compound & symmetry & system & method & remark & result \\
\hline
monoclinic RbNaScF$_{5}$ & C2/c & - & r2SCAN with spin–orbit coupling & - & magnitude of the valence-band spin splitting 0.00 meV; α (VB spin splitting) 0.00 eV Å; conduction-band spin splitting Δ$_{c}$ 0.00 meV; CB spin-splitting coefficient α 0.00 eV Å \\
Li(100)/VB(111) & - & - & r2SCAN+rVV10 & - & ideal work of separation (W$_{sep}$) 2.08 J m-2; shortest distance across the interface 2.13 Å; contact potential difference Φ(film) − Φ(substrate) -1.64 eV \\
L10 AuCu & - & cobalt-for-copper substitution (CoCu), 1 in 16 & HSE06 & doubtful & energy of substitution 0.16 eV \\
O-La-Hf glass (18.2 at.% La and 18.2 at.% Hf, balance O) & - & holes trapped by the film itself, mean over sites & HSE06 & this method failed its lab check; a learned potential made the glass & effective correlation energy U_eff at q = +1 -0.83 eV \\
triclinic K$_{3}$Pb$_{2}$Cl$_{8}$ & P-1 & - & r2SCAN+rVV10 & - & K/G 1.60; P-wave velocity V$_{P}$ 2.35 km/s; transverse speed of sound 1.37 km/s; average speed of sound 1.52 km/s; Debye temperature θ$_{D}$ 136 K; minimum lattice thermal conductivity κ$_{min}$ 0.26 W/(m K) \\
BaBr$_8$Ga$_2$U & P2/m & - & r2SCAN+U & - & volume magnetization μ$_{0M}$ 0.050 T \\
Ag5V12O32 & Cm & - & r2SCAN+U & - & net spin moment 0.02 μ_B/atom \\
triclinic Hg$_{2}$ZnF$_{8}$ & P-1 & - & r2SCAN+rVV10 & - & volume per atom 13.2 A^3/atom \\